First-principles data

Calculations on MoReSe4 (space group P-6m2) with rev-vdW-DF2 yield a total magnetization of 0.35 μB per formula unit.
With r2SCAN, we obtain for MgY2La (space group Immm) a total magnetization of 0.00 μB per formula unit.